Within HSE06 + SOC, In$_{4}$SiS$_{4}$ (Cc, #9) is found to have a undoped conductivity over relaxation time (600 K) of 0.00010 ×10¹⁸ per Ω m s and a undoped conductivity over relaxation time (900 K) of 0.0081 ×10¹⁸ per Ω m s. Cd4ZnSe5 (R3m) was studied in HSE06 + SOC, where its undoped conductivity over relaxation time (a, 900 K) equals 0.00056 ×10¹⁸ per Ω m s and its undoped conductivity over relaxation time (c, 900 K) equals 0.00051 ×10¹⁸ per Ω m s. Ca$_{4}$BiSbO (I4mm, #107) was studied in HSE06 + SOC, where its undoped conductivity over relaxation time (a, 600 K) equals 9.4e-05 ×10¹⁸ per Ω m s, its undoped conductivity over relaxation time (a, 900 K) equals 0.0059 ×10¹⁸ per Ω m s, its undoped conductivity over relaxation time (c, 600 K) equals 2.8e-05 ×10¹⁸ per Ω m s and its undoped conductivity over relaxation time (c, 900 K) equals 0.0020 ×10¹⁸ per Ω m s. Cd2P3Cl (C2/c) was studied in HSE06 + SOC, where its undoped conductivity over relaxation time (900 K) equals 4.6e-05 ×10¹⁸ per Ω m s. As2Se3 (C2/m) was studied in HSE06 + SOC, where its undoped conductivity over relaxation time (best conducting, 600 K) equals 0.0016 ×10¹⁸ per Ω m s, its undoped conductivity over relaxation time (best conducting, 900 K) equals 0.072 ×10¹⁸ per Ω m s, its undoped conductivity over relaxation time (second, 600 K) equals 0.00093 ×10¹⁸ per Ω m s and its undoped conductivity over relaxation time (second, 900 K) equals 0.036 ×10¹⁸ per Ω m s. LuHCl (R$\bar{3}$m, #166) was studied in HSE06 + SOC, where its undoped conductivity over relaxation time (300 K) equals 53 ×10¹⁸ per Ω m s, its undoped conductivity over relaxation time (600 K) equals 54 ×10¹⁸ per Ω m s and its undoped conductivity over relaxation time (900 K) equals 56 ×10¹⁸ per Ω m s. Within r2SCAN + SOC, ordered CdTe$_{0.8}$S$_{0.2}$ (R3m, #160) (remark: The undoped crystal's own electrons and holes change the coefficient by 10 μV/K or more up to 10¹⁸ per cm³ at 600 K and up to 10¹⁹ at 900 K, and the second set's often at heavier doping and lower temperature too. Those values hang on the gap, and on giving electrons and holes the same relaxation time. r2SCAN usually makes a gap too narrow. HSE06 gives these bands a gap of 0.84 eV) is found to have a undoped conductivity over relaxation time (a, 300 K) of 7.5e-05 ×10¹⁸ per Ω m s, a undoped conductivity over relaxation time (a, 600 K) of 0.021 ×10¹⁸ per Ω m s, a undoped conductivity over relaxation time (a, 900 K) of 0.18 ×10¹⁸ per Ω m s, a undoped conductivity over relaxation time (c, 300 K) of 5.3e-05 ×10¹⁸ per Ω m s, a undoped conductivity over relaxation time (c, 600 K) of 0.016 ×10¹⁸ per Ω m s and a undoped conductivity over relaxation time (c, 900 K) of 0.13 ×10¹⁸ per Ω m s. Within HSE06 + SOC, Ta$_{2}$NiS$_{5}$ (tantalum nickel sulfide) (Cmcm, #63) is found to have a undoped conductivity over relaxation time (a, 300 K) of 0.0018 ×10¹⁸ per Ω m s, a undoped conductivity over relaxation time (a, 600 K) of 0.41 ×10¹⁸ per Ω m s, a undoped conductivity over relaxation time (a, 900 K) of 2.8 ×10¹⁸ per Ω m s and a undoped conductivity over relaxation time (b, 300 K) of 3.8e-05 ×10¹⁸ per Ω m s. Within HSE06 + SOC, HfIr3B4 (P63/m) is found to have a undoped conductivity over relaxation time (300 K) of 140 ×10¹⁸ per Ω m s, a undoped conductivity over relaxation time (600 K) of 140 ×10¹⁸ per Ω m s and a undoped conductivity over relaxation time (900 K) of 130 ×10¹⁸ per Ω m s. BaLaAuSeS$_{2}$ (Cmcm, #63) was studied in r2SCAN + SOC, where its undoped conductivity over relaxation time (a, 900 K) equals 6.3e-05 ×10¹⁸ per Ω m s, its undoped conductivity over relaxation time (b, 900 K) equals 1.5e-05 ×10¹⁸ per Ω m s and its undoped conductivity over relaxation time (c, 900 K) equals 2.8e-05 ×10¹⁸ per Ω m s. the calcium copper zinc arsenide Ca$_{3}$Cu$_{2}$Zn$_{2}$As$_{4}$ (P$\bar{3}$m1, #164) was studied in HSE06 + SOC, where its undoped conductivity over relaxation time (a, 300 K) equals 2.1e-05 ×10¹⁸ per Ω m s, its undoped conductivity over relaxation time (a, 600 K) equals 0.025 ×10¹⁸ per Ω m s, its undoped conductivity over relaxation time (a, 900 K) equals 0.36 ×10¹⁸ per Ω m s, its undoped conductivity over relaxation time (c, 300 K) equals 1.9e-06 ×10¹⁸ per Ω m s, its undoped conductivity over relaxation time (c, 600 K) equals 0.0026 ×10¹⁸ per Ω m s and its undoped conductivity over relaxation time (c, 900 K) equals 0.036 ×10¹⁸ per Ω m s. the strontium copper zirconium sulfide Sr$_{2}$Cu$_{2}$ZrS$_{5}$ (C2/m, #12) was studied in r2SCAN + SOC (remark: The undoped crystal's own electrons and holes change the coefficient by 10 μV/K or more up to 10¹⁸ per cm³ at 300 K, up to 10¹⁹ at 600 K and up to 10²⁰ at 900 K, and the second set's often at heavier doping and lower temperature too. Those values, of which some even have their sign reversed, hang on the gap, and on giving electrons and holes the same relaxation time. r2SCAN usually makes a gap too narrow. HSE06 gives these bands a gap of 0.91 eV), where its undoped conductivity over relaxation time (best conducting, 300 K) equals 0.011 ×10¹⁸ per Ω m s, its undoped conductivity over relaxation time (best conducting, 600 K) equals 0.55 ×10¹⁸ per Ω m s, its undoped conductivity over relaxation time (best conducting, 900 K) equals 2.7 ×10¹⁸ per Ω m s, its undoped conductivity over relaxation time (second, 300 K) equals 0.0053 ×10¹⁸ per Ω m s, its undoped conductivity over relaxation time (second, 600 K) equals 0.23 ×10¹⁸ per Ω m s and its undoped conductivity over relaxation time (second, 900 K) equals 1.0 ×10¹⁸ per Ω m s. Within HSE06 + SOC, TlAlSe2 (I4/mcm) is found to have a undoped conductivity over relaxation time (a, 600 K) of 0.0021 ×10¹⁸ per Ω m s, a undoped conductivity over relaxation time (a, 900 K) of 0.046 ×10¹⁸ per Ω m s, a undoped conductivity over relaxation time (c, 600 K) of 0.0027 ×10¹⁸ per Ω m s and a undoped conductivity over relaxation time (c, 900 K) of 0.065 ×10¹⁸ per Ω m s. Within HSE06 + SOC, the Ca-Ga-Sn compound CaGaSn (P6$_{3}$/mmc, #194) is found to have a undoped conductivity over relaxation time (a, 300 K) of 57 ×10¹⁸ per Ω m s, a undoped conductivity over relaxation time (a, 600 K) of 60 ×10¹⁸ per Ω m s, a undoped conductivity over relaxation time (a, 900 K) of 63 ×10¹⁸ per Ω m s and a undoped conductivity over relaxation time (c, 900 K) of 82 ×10¹⁸ per Ω m s. Within HSE06 + SOC, the rhenium gallium silicide ReGaSi (P4/nmm, #129) is found to have a undoped conductivity over relaxation time (300 K) of 1.6e-05 ×10¹⁸ per Ω m s, a undoped conductivity over relaxation time (600 K) of 0.021 ×10¹⁸ per Ω m s and a undoped conductivity over relaxation time (900 K) of 0.28 ×10¹⁸ per Ω m s. Within HSE06 + SOC, Zn$_{2}$GeTe$_{4}$ (I$\bar{4}$2m, #121) is found to have a undoped conductivity over relaxation time (600 K) of 0.00074 ×10¹⁸ per Ω m s and a undoped conductivity over relaxation time (900 K) of 0.025 ×10¹⁸ per Ω m s. the yttrium gallium iodide YGaI (P$\bar{3}$m1, #164) was studied in HSE06 + SOC, where its undoped conductivity over relaxation time (300 K) equals 21 ×10¹⁸ per Ω m s, its undoped conductivity over relaxation time (600 K) equals 24 ×10¹⁸ per Ω m s and its undoped conductivity over relaxation time (900 K) equals 28 ×10¹⁸ per Ω m s. Within r2SCAN + SOC, CuMg14AlO16 (Pmmm) (remark: The undoped crystal's own electrons and holes change the coefficient by 10 μV/K or more up to 10¹⁸ per cm³ at 900 K, and the second set's often at heavier doping and lower temperature too. Those values hang on the gap, and on giving electrons and holes the same relaxation time. r2SCAN usually makes a gap too narrow. HSE06 gives these bands a gap of 2.64 eV) is found to have a undoped conductivity over relaxation time (a, 900 K) of 0.0065 ×10¹⁸ per Ω m s, a undoped conductivity over relaxation time (b, 900 K) of 0.0049 ×10¹⁸ per Ω m s and a undoped conductivity over relaxation time (c, 900 K) of 0.0046 ×10¹⁸ per Ω m s. Within HSE06 + SOC, Ca$_{2}$Bi$_{2}$O$_{2}$S$_{3}$ (C2/m, #12) is found to have a undoped conductivity over relaxation time (best conducting, 900 K) of 0.00026 ×10¹⁸ per Ω m s, a undoped conductivity over relaxation time (second, 900 K) of 7.9e-05 ×10¹⁸ per Ω m s and a undoped conductivity over relaxation time (third, 900 K) of 3.1e-05 ×10¹⁸ per Ω m s. PbSe3 (P21/m) was studied in HSE06 + SOC, where its undoped conductivity over relaxation time (best conducting, 300 K) equals 0.0027 ×10¹⁸ per Ω m s, its undoped conductivity over relaxation time (best conducting, 600 K) equals 0.33 ×10¹⁸ per Ω m s, its undoped conductivity over relaxation time (best conducting, 900 K) equals 2.2 ×10¹⁸ per Ω m s, its undoped conductivity over relaxation time (second, 300 K) equals 0.0017 ×10¹⁸ per Ω m s, its undoped conductivity over relaxation time (second, 600 K) equals 0.22 ×10¹⁸ per Ω m s and its undoped conductivity over relaxation time (second, 900 K) equals 1.4 ×10¹⁸ per Ω m s. Within r2SCAN + SOC, ordered Sc$_{2}$Se$_{2.5}$S$_{0.5}$ (C2/m, #12) (remark: The undoped crystal's own electrons and holes change the coefficient by 10 μV/K or more up to 10²⁰ per cm³ at 300 K, up to 10²⁰ at 600 K and up to 10²¹ at 900 K, and the second set's often at heavier doping and lower temperature too. Those values, of which some even have their sign reversed, hang on the overlap, and on giving electrons and holes the same relaxation time. r2SCAN can close a real gap. HSE06 gives these bands a gap of 0.40 eV) is found to have a undoped conductivity over relaxation time (third, 300 K) of 2.2 ×10¹⁸ per Ω m s, a undoped conductivity over relaxation time (third, 600 K) of 3.3 ×10¹⁸ per Ω m s and a undoped conductivity over relaxation time (third, 900 K) of 4.1 ×10¹⁸ per Ω m s. Within r2SCAN + SOC, the Sm-Cu-Pb compound SmCuPb (P6$_{3}$mc, #186) (remark: The undoped crystal's own electrons and holes change the coefficient by 10 μV/K or more up to 10²⁰ per cm³ at 300 K, up to 10²⁰ at 600 K and up to 10²¹ at 900 K, and the second set's often at heavier doping and lower temperature too. Those values, of which some even have their sign reversed, hang on the overlap, and on giving electrons and holes the same relaxation time. r2SCAN can close a real gap. In the DFT code and without spin-orbit coupling, HSE06 gives these bands no gap) is found to have a undoped conductivity over relaxation time (300 K) of 56 ×10¹⁸ per Ω m s, a undoped conductivity over relaxation time (600 K) of 57 ×10¹⁸ per Ω m s and a undoped conductivity over relaxation time (900 K) of 59 ×10¹⁸ per Ω m s. orthorhombic perovskite calcium zirconium sulfide was studied in r2SCAN + SOC, where its undoped conductivity over relaxation time (a, 900 K) equals 0.00072 ×10¹⁸ per Ω m s, its undoped conductivity over relaxation time (b, 900 K) equals 0.00086 ×10¹⁸ per Ω m s and its undoped conductivity over relaxation time (c, 900 K) equals 0.00059 ×10¹⁸ per Ω m s. Ca4AsNSe (I4mm) was studied in r2SCAN + SOC, where its undoped conductivity over relaxation time (600 K) equals 1.6e-05 ×10¹⁸ per Ω m s and its undoped conductivity over relaxation time (900 K) equals 0.0019 ×10¹⁸ per Ω m s. CuSeSrTe2Y (Cmcm, No. 63) was studied in HSE06 + SOC, where its undoped conductivity over relaxation time (600 K) equals 6.8e-05 ×10¹⁸ per Ω m s and its undoped conductivity over relaxation time (900 K) equals 0.0047 ×10¹⁸ per Ω m s. Within r2SCAN + SOC, ZnScRhO4 (Imma) (remark: The undoped crystal's own electrons and holes change the coefficient by 10 μV/K or more up to 10¹⁸ per cm³ at 900 K, and the second set's often at heavier doping and lower temperature too. Those values hang on the gap, and on giving electrons and holes the same relaxation time. r2SCAN usually makes a gap too narrow. HSE06 gives these bands a gap of 2.66 eV) is found to have a undoped conductivity over relaxation time (600 K) of 6.7e-05 ×10¹⁸ per Ω m s and a undoped conductivity over relaxation time (900 K) of 0.0058 ×10¹⁸ per Ω m s. Within HSE06 + SOC, HgAsP (R3m) is found to have a undoped conductivity over relaxation time (600 K) of 0.017 ×10¹⁸ per Ω m s and a undoped conductivity over relaxation time (900 K) of 0.30 ×10¹⁸ per Ω m s. IrBr3 (C2/m) was studied in r2SCAN + SOC, where its undoped conductivity over relaxation time (best conducting, 900 K) equals 0.00047 ×10¹⁸ per Ω m s, its undoped conductivity over relaxation time (second, 900 K) equals 0.00035 ×10¹⁸ per Ω m s and its undoped conductivity over relaxation time (third, 900 K) equals 0.00029 ×10¹⁸ per Ω m s. Within HSE06 + SOC, LaAsS (Pnma, #62) is found to have a undoped conductivity over relaxation time (a, 300 K) of 0.015 ×10¹⁸ per Ω m s, a undoped conductivity over relaxation time (a, 600 K) of 0.084 ×10¹⁸ per Ω m s, a undoped conductivity over relaxation time (a, 900 K) of 0.21 ×10¹⁸ per Ω m s, a undoped conductivity over relaxation time (b, 300 K) of 2.0 ×10¹⁸ per Ω m s, a undoped conductivity over relaxation time (b, 600 K) of 9.2 ×10¹⁸ per Ω m s and a undoped conductivity over relaxation time (b, 900 K) of 17 ×10¹⁸ per Ω m s. hexagonal strontium nickelate (P6$_{3}$/mmc, #194) was studied in r2SCAN+U + SOC, where its undoped conductivity over relaxation time (900 K) equals 0.00023 ×10¹⁸ per Ω m s. the titanium selenide TiSe$_{5}$ (Cmcm, #63) was studied in r2SCAN + SOC (remark: The undoped crystal's own electrons and holes change the coefficient by 10 μV/K or more up to 10¹⁹ per cm³ at 300 K, up to 10¹⁹ at 600 K and up to 10²⁰ at 900 K, and the second set's often at heavier doping and lower temperature too. Those values, of which some even have their sign reversed, hang on the gap, and on giving electrons and holes the same relaxation time. r2SCAN usually makes a gap too narrow), where its undoped conductivity over relaxation time (300 K) equals 1.2 ×10¹⁸ per Ω m s, its undoped conductivity over relaxation time (600 K) equals 6.8 ×10¹⁸ per Ω m s and its undoped conductivity over relaxation time (900 K) equals 14 ×10¹⁸ per Ω m s. Within r2SCAN + SOC, Cu2WTe4 (I-42m) (remark: The undoped crystal's own electrons and holes change the coefficient by 10 μV/K or more up to 10¹⁸ per cm³ at 600 K and up to 10¹⁹ at 900 K, and the second set's often at heavier doping and lower temperature too. Those values hang on the gap, and on giving electrons and holes the same relaxation time. r2SCAN usually makes a gap too narrow. HSE06 gives these bands a gap of 0.95 eV) is found to have a undoped conductivity over relaxation time (a, 300 K) of 9.3e-06 ×10¹⁸ per Ω m s, a undoped conductivity over relaxation time (a, 600 K) of 0.018 ×10¹⁸ per Ω m s, a undoped conductivity over relaxation time (a, 900 K) of 0.29 ×10¹⁸ per Ω m s, a undoped conductivity over relaxation time (c, 300 K) of 5.6e-06 ×10¹⁸ per Ω m s, a undoped conductivity over relaxation time (c, 600 K) of 0.0059 ×10¹⁸ per Ω m s and a undoped conductivity over relaxation time (c, 900 K) of 0.087 ×10¹⁸ per Ω m s.